DFT results

orthorhombic RbDy$_2$CuS$_4$ in Cmcm | DFT-r2SCAN (remark: 4f levels left out) | E$_{hull}$: 0.0 meV atom⁻¹ | crystallographic density D$_x$: 5.37 g/cc
cubic Cs$_2$AgPuCl$_6$ in Fm$\bar{3}$m | r2SCAN+U | E$_{hull}$: 0.0 meV atom⁻¹ | crystallographic density D$_x$: 4.29 g/cc
monoclinic K$_2$InP$_2$S$_7$ in C2/m | r2SCAN+rVV10 | E$_{hull}$: 0.0 meV atom⁻¹ | atomization energy per atom: 3.60 eV/atom | crystallographic density D$_x$: 2.62 g/cc
monoclinic KNa$_2$Np$_3$Se$_6$ in C2/m | r2SCAN+rVV10 | E$_{hull}$: 13 meV atom⁻¹ | atomization energy per atom: 4.59 eV/atom | crystallographic density D$_x$: 6.26 g/cc
tetragonal FrLuTe$_4$ in P4/nbm | r2SCAN+rVV10 | E$_{hull}$: 10 meV atom⁻¹ | crystallographic density D$_x$: 6.86 g/cc | heat of formation with spin-orbit effects included: -1.022 eV/atom
khibinskite (K$_2$ZrSi$_2$O$_7$) | DFT-r2SCAN | E$_{hull}$: 0.0 meV atom⁻¹ | atomization energy per atom: 6.10 eV/atom | crystallographic density D$_x$: 3.32 g/cc [expt.: density = 3.28 g/cm³ (monoclinic, single crystal, X-ray density, X-ray diffraction)]
trigonal CsHgGa$_2$I$_8$ in P$\bar{3}$ | r2SCAN+rVV10 | E$_{hull}$: 64 meV atom⁻¹ | atomization energy per atom: 2.30 eV/atom | crystallographic density D$_x$: 4.94 g/cc | heat of formation with spin-orbit effects included: -0.681 eV/atom
trigonal RbTlS in P3m1 | r2SCAN+rVV10 | E$_{hull}$: 45 meV atom⁻¹ | atomization energy per atom: 2.93 eV/atom | crystallographic density D$_x$: 5.36 g/cc | heat of formation with spin-orbit effects included: -0.816 eV/atom
triclinic C$_2$H$_8$Br$_3$CuNO in P$\bar{1}$ | r2SCAN+rVV10 | E$_{hull}$: 91 meV atom⁻¹ | atomization energy per atom: 3.61 eV/atom | crystallographic density D$_x$: 3.01 g/cc
monoclinic K$_2$MnRh$_2$S$_6$ in C2/m | DFT-r2SCAN | E$_{hull}$: 0.0 meV atom⁻¹ | atomization energy per atom: 3.99 eV/atom | crystallographic density D$_x$: 3.74 g/cc
HoZnPO in R-3m | DFT-r2SCAN (remark: 4f levels left out) | E$_{hull}$: 0.0 meV atom⁻¹ | crystallographic density D$_x$: 7.13 g/cc
orthorhombic CaBi$_2$O$_4$ in Fdd2 | DFT-r2SCAN | E$_{hull}$: 135 meV atom⁻¹ | atomization energy per atom: 4.31 eV/atom | crystallographic density D$_x$: 7.49 g/cc | heat of formation with spin-orbit effects included: -1.620 eV/atom
orthorhombic La$_2$InSbO$_7$ in Imma | DFT-r2SCAN | E$_{hull}$: 0.0 meV atom⁻¹ | atomization energy per atom: 5.70 eV/atom | crystallographic density D$_x$: 6.68 g/cc | heat of formation with spin-orbit effects included: -2.729 eV/atom
orthorhombic CsTmZnTe$_3$ in Cmcm | r2SCAN+rVV10 (remark: 4f levels left out) | E$_{hull}$: 0.0 meV atom⁻¹ | crystallographic density D$_x$: 5.95 g/cc | heat of formation with spin-orbit effects included: -1.280 eV/atom [expt.: density = 5.955 g/cm³ (orthorhombic, 153 K, calculated from X-ray cell)]
TiCs2I5Br in I4mm, #107 | r2SCAN+rVV10 | E$_{hull}$: 4 meV atom⁻¹ | atomization energy per atom: 3.09 eV/atom | crystallographic density D$_x$: 4.72 g/cc | heat of formation with spin-orbit effects included: -1.387 eV/atom
monoclinic K$_2$TlCaCl$_6$ in P2$_1$/c | r2SCAN+rVV10 | E$_{hull}$: 74 meV atom⁻¹ | atomization energy per atom: 3.46 eV/atom | crystallographic density D$_x$: 3.11 g/cc | heat of formation with spin-orbit effects included: -2.022 eV/atom
YCuW2O8 in P2/c | DFT-r2SCAN | E$_{hull}$: 16 meV atom⁻¹ | atomization energy per atom: 6.35 eV/atom | crystallographic density D$_x$: 7.35 g/cc | heat of formation with spin-orbit effects included: -2.454 eV/atom
monoclinic Ni$_3$Sn(PO$_4$)$_4$ in Pm | DFT-r2SCAN | E$_{hull}$: 72 meV atom⁻¹ | atomization energy per atom: 5.06 eV/atom | crystallographic density D$_x$: 4.27 g/cc | heat of formation with spin-orbit effects included: -1.887 eV/atom
tetragonal K$_2$MgNiF$_6$ in P4/mmm | r2SCAN+U | E$_{hull}$: 1 meV atom⁻¹ | crystallographic density D$_x$: 3.57 g/cc
Ba4SrH10 in R-3m | DFT-r2SCAN | E$_{hull}$: 46 meV atom⁻¹ | atomization energy per atom: 2.82 eV/atom | crystallographic density D$_x$: 3.53 g/cc
CsK3As2O5 in Cm | DFT-r2SCAN | E$_{hull}$: 43 meV atom⁻¹ | atomization energy per atom: 3.81 eV/atom | crystallographic density D$_x$: 3.51 g/cc
monoclinic AuSb(PO$_4$)$_2$ in C2/m | DFT-r2SCAN | E$_{hull}$: 30 meV atom⁻¹ | atomization energy per atom: 4.71 eV/atom | crystallographic density D$_x$: 4.69 g/cc | heat of formation with spin-orbit effects included: -1.742 eV/atom
double perovskite Sr$_2$CdTeO$_6$ | DFT-r2SCAN | E$_{hull}$: 0.0 meV atom⁻¹ | atomization energy per atom: 4.57 eV/atom | crystallographic density D$_x$: 6.16 g/cc | heat of formation with spin-orbit effects included: -2.167 eV/atom
rhombohedral Ag$_2$GeTeO$_6$ in R3 | DFT-r2SCAN | E$_{hull}$: 0.0 meV atom⁻¹ | atomization energy per atom: 3.92 eV/atom | crystallographic density D$_x$: 6.60 g/cc | heat of formation with spin-orbit effects included: -1.019 eV/atom
monoclinic NaTl$_2$PaS$_4$ in P2/m | r2SCAN+rVV10 | E$_{hull}$: 0.0 meV atom⁻¹ | atomization energy per atom: 4.39 eV/atom | crystallographic density D$_x$: 6.34 g/cc | heat of formation with spin-orbit effects included: -1.231 eV/atom
triclinic C$_{19}$H$_{18}$N$_2$O in P$\bar{1}$ | r2SCAN+rVV10 | E$_{hull}$: 178 meV atom⁻¹ | atomization energy per atom: 5.08 eV/atom | crystallographic density D$_x$: 1.34 g/cc
tetragonal BaCu$_2$Se$_2$ in I4/mmm | DFT-r2SCAN | E$_{hull}$: 28 meV atom⁻¹ | atomization energy per atom: 4.00 eV/atom | crystallographic density D$_x$: 6.52 g/cc
Rb2NiF6 in Fm-3m | r2SCAN+U | E$_{hull}$: 0.0 meV atom⁻¹ | crystallographic density D$_x$: 3.84 g/cc
triclinic C$_{26}$H$_{38}$CuN$_4$O$_8$ in P1 | r2SCAN+rVV10 | E$_{hull}$: 153 meV atom⁻¹ | atomization energy per atom: 4.66 eV/atom | crystallographic density D$_x$: 1.46 g/cc
monoclinic C$_3$H$_5$ClN$_4$O$_4$ in P2$_1$/c | r2SCAN+rVV10 | E$_{hull}$: 629 meV atom⁻¹ | atomization energy per atom: 4.08 eV/atom | crystallographic density D$_x$: 1.85 g/cc
orthorhombic CsAmI$_3$ in Cmcm | r2SCAN+rVV10 | E$_{hull}$: 6 meV atom⁻¹ | atomization energy per atom: 3.26 eV/atom | crystallographic density D$_x$: 5.57 g/cc | heat of formation with spin-orbit effects included: -1.651 eV/atom
K2AgPuCl8 in P-1 | r2SCAN+U | E$_{hull}$: 53 meV atom⁻¹ | crystallographic density D$_x$: 3.13 g/cc